At the r2SCAN+rVV10 level, Pd6Se in Pnma, no. 62 shows a V/N of 15.7 Å3/atom.

At the DFT-r2SCAN level, D019 PtCo3 in P63/mmc, no. 194 shows a shear modulus of elasticity of 97 GPa and a Young's modulus of 255 GPa.

According to DFT-r2SCAN, EuAl in Pmmn has a shear modulus of elasticity of 25.1 GPa, a Young's modulus of 61.8 GPa, a ν of 0.23, a volumetric mass density of 5.51 g/cm3, a hydrostatic bulk modulus of 38.5 GPa and a universal anisotropy factor A_U of 0.23.

According to r2SCAN+rVV10, the (100) surface of Ca2YGaTe5 in Cmc21 (ending in Ca2YGaTe5 over Ca2YGaTe5, from the bulk band edges) has a surface EA of 4.16 eV.

At the DFT-PBEsol level, TiV2CrN4 in Cmmm (remark: doubtful) shows a density of states within about 0.4 eV of the Fermi energy of 0.770 states/eV per atom, an electron spin polarization in an energy window around E_F of -4.29 %, a largest on-site spin moment of 1.697 μB and a ΔE relative to the P2/m configuration of 9.180 meV/atom.

At the DFT-HSE06 level, conduction-band electrons in MgAgAs-type PtErSb shows a (PF/τ)_max (300 K) of 22 ×10¹⁰ W/(m K² s), a (PF/τ)_max (600 K) of 64 ×10¹⁰ W/(m K² s) and a (PF/τ)_max (900 K) of 110 ×10¹⁰ W/(m K² s).

According to r2SCAN+rVV10, C13H15N3O8 in P-1, no. 2 has a shortest H–O distance of 0.97 Å, a shortest H–N distance of 1.04 Å, a shortest C–H distance of 1.08 Å, a shortest C–O distance of 1.23 Å, a shortest C–N distance of 1.32 Å and a first-neighbor distance r(C–C) of 1.38 Å.

At the DFT-r2SCAN level, PtRb2C2 in P-3m1, no. 164 shows a hole effective mass along the c axis of 0.16 m₀.